{"formula": "ErCu2Si2", "sg": "I4/mmm, #139", "xc": "r²SCAN", "energy above hull [meV/atom]": 0.0, "states at Fermi level [per eV per atom]": 0.22, "unenhanced Sommerfeld coefficient [mJ/(mol K²)]": 2.55, "density [g/cm³]": 7.62}
{"formula": "Au3SiBi", "sg": "Pmn21, #31", "xc": "r²SCAN", "energy above hull [meV/atom]": 55, "cohesive energy [eV/atom]": 3.40, "states at Fermi level [per eV per atom]": 0.21, "unenhanced Sommerfeld coefficient [mJ/(mol K²)]": 2.45, "density [g/cm³]": 12.65, "formation energy with spin-orbit coupling [eV/atom]": 0.054}